Within DFT-PBEsol, hexagonal VYB4 in P6/mmm, no. 191 is found to have an entropy (298.15 K) of 71.22 J/(mol K).